{"compound": "ordered BeMg0.5Cd0.5Se2", "space_group": "I-4, tetragonal", "method": "PET-OMat-S (machine-learned potential)", "unit cell volume (16 atoms) [Å³]": 354.6, "volume per atom [Å³]": 22.16}
{"compound": "CuNi3Fe2", "space_group": "P4/mmm, tetragonal", "method": "DFT-PBEsol", "unit cell volume [Å³]": 64.61, "number of formula units Z": 1}
{"compound": "TiSnS2Se2", "space_group": "P-1, triclinic", "method": "rev-vdW-DF2", "remark": "doubtful: it relaxed to a cell whose proportions differ from the given one's by over 8%", "cell volume [Å³]": 137.2, "number of atoms in the cell": 6, "volume per atom [Å³]": 22.86}
{"compound": "RuCo4Ni2", "space_group": "I4mm", "method": "DFT-r2SCAN", "remark": "doubtful", "volume of the unit cell [Å³]": 157.0, "number of atoms in the cell": 14}
{"compound": "rhombohedral Bi", "space_group": "R-3m", "method": "DFT-PBEsol", "cell volume V (hexagonal axes, 6 atoms) [Å³]": 206.3, "volume per atom [Å³]": 34.38}
{"compound": "CuFeO2", "space_group": "P41212", "method": "DFT-r2SCAN", "unit cell volume [Å³]": 197.1, "number of formula units Z": 4}
{"compound": "ordered LaTa0.5Nb0.5N2", "space_group": "P-6m2, hexagonal", "method": "PET-OMat-S (machine-learned potential)", "cell volume [Å³]": 108.5, "number of atoms in the cell": 8, "volume per atom [Å³]": 13.56}
{"compound": "Li4Mn3CrO8", "space_group": "R-3m", "method": "r²SCAN+rVV10", "volume of the unit cell (hexagonal axes, 48 atoms) [Å³]": 422.9}
{"compound": "phosphorus pentaselenide", "space_group": "P2_1/c, monoclinic", "method": "optB88-vdW", "conventional cell volume [Å³]": 749.3, "number of atoms in the cell": 28}
{"compound": "Ge6SSe4Te", "space_group": "P3m1", "method": "DFT (LDA)", "unit cell volume [Å³]": 261.5, "number of formula units Z": 1}
{"compound": "BiCa2I", "space_group": "R-3m, rhombohedral", "method": "r²SCAN+rVV10", "unit cell volume (hexagonal axes) [Å³]": 421.2, "number of formula units Z": 3}
{"compound": "BiAlSr2O6", "space_group": "I4/m, tetragonal", "method": "SevenNet-0 (machine-learned potential)", "conventional cell volume [Å³]": 261.3, "number of formula units Z": 2}
{"compound": "ordered MoFeGe0.25Si0.75", "space_group": "Pmn2_1, orthorhombic", "method": "DFT-r2SCAN", "unit-cell volume (24 atoms) [Å³]": 318.5, "volume per atom [Å³]": 13.27}
{"compound": "alpha-lead tin fluoride", "method": "DFT (LDA)", "volume of the conventional unit cell [Å³]": 180.9, "number of formula units Z": 2, "volume per atom [Å³]": 15.08}
{"compound": "bismuth zinc titanate", "space_group": "Cm, monoclinic", "method": "vdW-DF3-opt2", "volume of the conventional unit cell (20 atoms) [Å³]": 279.6}
{"compound": "In2Ga2AsBi3", "space_group": "Pmm2, orthorhombic", "method": "PET-OMat-S (machine-learned potential)", "unit cell volume [Å³]": 273.9, "number of atoms in the cell": 8}
{"compound": "ZrCa2O3", "space_group": "P6_3/mmc, hexagonal", "method": "r²SCANh", "unit cell volume [Å³]": 153.8, "number of atoms in the cell": 12, "volume per atom [Å³]": 12.82}
{"compound": "LiPb2Sn", "space_group": "Fm-3m", "method": "DFT-r2SCAN", "conventional cell volume [Å³]": 431.7, "number of formula units Z": 4}
{"compound": "Pt5Cd", "space_group": "P4/mmm", "method": "MACE-MPA-0 (machine-learned potential)", "unit cell volume (Z = 1) [Å³]": 97.37}
{"compound": "Rh2Ta", "space_group": "P-1, triclinic", "method": "DFT-PBEsol", "unit cell volume (6 atoms) [Å³]": 88.69}
{"compound": "SnZnAg2", "space_group": "I-4m2, tetragonal", "method": "MACE-MPA-0 (machine-learned potential)", "unit cell volume [Å³]": 153.3, "number of formula units Z": 2}
{"compound": "GaTlSeTe", "space_group": "R3m, rhombohedral", "method": "PBEsol+D3", "unit cell volume (hexagonal axes, Z = 3) [Å³]": 344.2}
{"compound": "RuIr3Te8", "space_group": "R-3, rhombohedral", "method": "DFT-PBEsol", "unit cell volume (hexagonal axes) [Å³]": 797.4, "number of formula units Z": 3}
{"compound": "TiLa2MgO6", "space_group": "P4/mmm, tetragonal", "method": "MACE-MPA-0 (machine-learned potential)", "unit cell volume [Å³]": 122.2, "number of atoms in the cell": 10, "volume per atom [Å³]": 12.22}